DFT results

We ran PET-OMat-S (machine-learned potential) on GeS (R3m) and found that its unit cell volume (hexagonal axes, Z = 3) is 126.8 Å³.
We ran r2SCAN meta-GGA on La3Mg7Ir4 (C2/m, no. 12) and found that its cell volume V (28 atoms) is 603.4 Å³.